Calculated properties

* CaNiBN (#129), anion: N: r2SCAN meta-GGA hydrolysis reaction energy ΔE for NH3 generation -2.99 eV per H₂O